{"formula": "ZnCr2Se4", "sg": "Fd-3m", "xc": "SevenNet-0 (machine-learned potential)", "volume of the conventional unit cell (Z = 8) [Å³]": 1194, "volume per atom [Å³]": 21.32}
{"formula": "ZrIr2Zn", "sg": "Fm-3m", "xc": "r2SCAN+SOC", "conventional cell volume [Å³]": 250.5, "number of atoms in the cell": 16}